{"formula": "triclinic Ba2HgCrO6", "sg": "P-1, no. 2", "xc": "DFT (r2SCAN)", "computed smallest direct gap [eV]": 1.72, "computed E_g^SOC [eV]": 1.65}
{"formula": "trigonal InGeTe3", "sg": "P-31m, no. 162", "xc": "HSE06+D3", "computed smallest direct gap [eV]": 1.08, "computed E_g^SOC [eV]": 0.47, "D_calc [g/cc]": 6.38, "energy relative to the most stable decomposition products [meV atom⁻¹]": -26}
{"formula": "rhombohedral Sc3InTe6", "sg": "R3, no. 146", "xc": "hybrid DFT (HSE06)", "computed smallest direct gap [eV]": 1.41}
{"formula": "tetragonal RbKMgCl4", "sg": "I4mm, no. 107", "xc": "r2SCAN+rVV10", "computed smallest direct gap [eV]": 5.90}
{"formula": "stillwellite-type strontium boroarsenate", "xc": "hybrid DFT (HSE06)", "computed smallest direct gap [eV]": 5.52, "computed E_g^SOC [eV]": 5.52}
{"formula": "monoclinic copper(II) bromide", "sg": "C2/m, no. 12", "xc": "hybrid DFT (HSE06)", "computed smallest direct gap [eV]": 2.10}
{"formula": "TlIrP2S7", "sg": "C2", "xc": "hybrid DFT (HSE06)", "computed smallest direct gap [eV]": 2.81, "computed E_g^SOC [eV]": 2.40, "computed lowest direct bandgap including spin-orbit interaction [eV]": 2.62}
{"formula": "monoclinic Ca2MnSnCl8", "sg": "P2/m, no. 10", "xc": "hybrid DFT (HSE06)", "computed smallest direct gap [eV]": 4.19, "computed E_g^SOC [eV]": 4.08}
{"formula": "hexagonal NaBaP", "sg": "P-62m, no. 189", "xc": "r2SCAN+rVV10", "computed smallest direct gap [eV]": 1.21}
{"formula": "Rb2NaPO4", "sg": "P213", "xc": "hybrid DFT (HSE06)", "computed smallest direct gap [eV]": 5.74}
{"formula": "Lu2ZrO5", "sg": "Cmcm", "xc": "hybrid DFT (HSE06)", "computed smallest direct gap [eV]": 5.97, "computed E_g^SOC [eV]": 5.78, "computed lowest direct bandgap including spin-orbit interaction [eV]": 5.94}
{"formula": "K2NpPuSe4", "sg": "P2/m", "xc": "hybrid DFT (HSE06)", "computed smallest direct gap [eV]": 1.56}
{"formula": "orthorhombic ScAl3N4", "sg": "Pmn21, no. 31", "xc": "DFT (r2SCAN)", "computed smallest direct gap [eV]": 4.21}
{"formula": "rock-salt strontium oxide", "xc": "AM05", "computed smallest direct gap [eV]": 3.34, "experiment": "smallest direct gap 5.79 eV (NaCl structure, 2 K, at X)"}
{"formula": "rhombohedral Ra4CeMn3O12", "sg": "R-3m, no. 166", "xc": "hybrid DFT (HSE06)", "computed smallest direct gap [eV]": 3.70, "computed E_g^SOC [eV]": 3.62}
{"formula": "monoclinic YGaMoO6", "sg": "Pc, no. 7", "xc": "DFT (r2SCAN)", "computed smallest direct gap [eV]": 2.57}
{"formula": "triclinic SrCaCoO4", "sg": "P-1, no. 2", "xc": "hybrid DFT (HSE06)", "computed smallest direct gap [eV]": 3.17}
{"formula": "rhombohedral RbCu2SbBr6", "sg": "R-3, no. 148", "xc": "hybrid DFT (HSE06)", "computed smallest direct gap [eV]": 3.19, "computed E_g^SOC [eV]": 2.87, "computed lowest direct bandgap including spin-orbit interaction [eV]": 3.01}
{"formula": "monoclinic As5Te7I", "sg": "Cm, no. 8", "xc": "hybrid DFT (HSE06)", "computed smallest direct gap [eV]": 0.79, "computed E_g^SOC [eV]": 0.59, "computed lowest direct bandgap including spin-orbit interaction [eV]": 0.62}
{"formula": "monoclinic BaY2Si3O10", "sg": "P21/m, no. 11", "xc": "hybrid DFT (HSE06)", "computed smallest direct gap [eV]": 6.68, "computed E_g^SOC [eV]": 6.67}
{"formula": "tetragonal BaSiAs2", "sg": "I-42d, no. 122", "xc": "HSE06+D3", "computed smallest direct gap [eV]": 0.88, "D_calc [g/cc]": 5.14, "energy relative to the most stable decomposition products [meV atom⁻¹]": 21}
{"formula": "hexagonal LuZn3P3", "sg": "P63/mmc, no. 194", "xc": "hybrid DFT (HSE06)", "computed smallest direct gap [eV]": 2.09}
{"formula": "Zn2InGaAs2Te2", "sg": "Pm", "xc": "r2SCAN+rVV10", "computed smallest direct gap [eV]": 0.88}
{"formula": "EuRhF6", "sg": "Fm-3m", "xc": "hybrid DFT (HSE06)", "computed smallest direct gap [eV]": 2.34}